Q: What does r2SCAN give for tetragonal Rh4ZnGe2 in P4/mmm, no. 123?
A: The electric field gradient Vzz at Rh is 0.90 ×10²¹ V/m², the EFG asymmetry parameter η at the Rh site is 0.22, the electric field gradient Vzz at Zn is 0.42 ×10²¹ V/m², the EFG asymmetry parameter η at the Zn site is 0.00, the magnitude of the Zn quadrupole coupling constant is 1.22 MHz and the max. NQR freq. (Zn) is 0.367 MHz.